Simulation summary

According to r²SCAN, Pd2GeS6 (C2/m) has a harmonic mean of the directional hole effective masses of 1.109 m₀ and a median photon energy hν for optical transitions of 2.632 eV. According to r²SCAN, a hole trapped by its own lattice distortion in In3YS6 (P2_1/m) has a polaron binding energy of 0.15 eV, an E_t − E_v of 0.69 eV and a distortion energy E_dist of 0.54 eV. According to r2SCAN+rVV10, amorphous Sb15Ge9Te56S20 (remark: a learned potential made the glass) has a harmonic specific heat at 100 K of 0.183 J g⁻¹ K⁻¹, a harmonic specific heat at 150 K of 0.209 J g⁻¹ K⁻¹, a harmonic specific heat at 200 K of 0.221 J g⁻¹ K⁻¹, a harmonic specific heat at 250 K of 0.228 J g⁻¹ K⁻¹, a harmonic specific heat at 300 K of 0.232 J g⁻¹ K⁻¹ and a harmonic specific heat at 400 K of 0.237 J g⁻¹ K⁻¹. According to r2SCAN+rVV10, Sc5Sb4Te (Immm) has an absorption cross section per unit volume of a small sphere in water from 400 to 700 nm of 12 μm²/μm³ and an absorption cross section per unit volume of a small sphere in water from 700 to 1350 nm of 5.7 μm²/μm³. At the r²SCAN level, SnPt2Sc2 (P4/mbm) shows a Fermi-level density of states of 0.51 per eV per atom. According to r²SCAN, ZnRh2Ge (Fm-3m) has a number of electrons in occupied 4p states per Ge atom of 2.9 and a Ge 4p-band center vs. E_F (occupied states) of -5.23 eV. At the r²SCAN level, V3Co20B6 (Fm-3m) shows an average volume per atom of 10 Å³ per atom. According to r²SCAN, FeVP (Pnma) has a bulk modulus B_0 of 227 GPa. At the HSE06 level, TaRbBr6 (F-43m) shows a calculated band-gap energy of 2.8 eV. According to HSE06 + SOC, free holes in orthorhombic ZnGeN2 has a thermopower S with 1e+18 carriers/cm³ at 300 K of 562 μV K⁻¹, a thermopower S with 1e+19 carriers/cm³ at 300 K of 367 μV K⁻¹, a thermopower S with 1e+20 carriers/cm³ at 300 K of 197 μV K⁻¹ and a thermopower S with 1e+21 carriers/cm³ at 300 K of 83 μV K⁻¹. At the HSE06 + SOC level, As (Cmce) shows an a-axis Seebeck coefficient α_a (undoped, T = 300 K) of 119 μV K⁻¹, an a-axis Seebeck coefficient α_a (undoped, T = 600 K) of 83 μV K⁻¹, an a-axis Seebeck coefficient α_a (undoped, T = 900 K) of 38 μV K⁻¹, a Seebeck coefficient along b at zero doping and T = 300 K of -345 μV K⁻¹, a Seebeck coefficient along b at zero doping and T = 600 K of -246 μV K⁻¹ and a Seebeck coefficient along b at zero doping and T = 900 K of -210 μV K⁻¹. At the r2SCAN+U level, a Mn2SiO4(100) slab (Pnma) (terminated by Mn over 2 O) shows a surface formation energy of 0.8 J m-2. At the r2SCAN shifted to the HSE06 gap level, CaPb(CO3)2 (R-3) shows a static index of refraction (electronic only) of 1.78, an optical dielectric constant of 3.18, a refractive index at 589 nm of 1.81, a long-wavelength birefringence of 0.179, a 589 nm birefringence of 0.192 and an Abbe number of 37. According to r2SCAN+rVV10, EuMg2Sb2 (P-3m1) has a lattice vibrational free energy at 50 K of 26 meV/atom, a lattice vibrational free energy at 100 K of 21 meV/atom, a lattice vibrational free energy at 200 K of -2 meV/atom, a lattice vibrational free energy at 298 K of -37 meV/atom, a lattice vibrational free energy at 600 K of -185 meV/atom and a lattice vibrational free energy at 1000 K of -442 meV/atom. At the HSE06 level, WNi6In (P4/mmm) shows a calculated band-gap energy of 0.0 eV. At the r²SCAN level, Ag2BaSiSeS3 (P1) shows a powder SHG coefficient of 6.31 pm/V, a largest second-harmonic generation d coefficient for all-parallel polarisations of 10.4 pm/V and a Miller coefficient of 0.057 pm/V.